* orthorhombic CsI$_4$MgRb in Cmmm, #65: WC (remark: doubtful: it includes the strain energy of another functional's geometry) energy difference ΔE with respect to the I4mm ordered configuration -0.045 meV/atom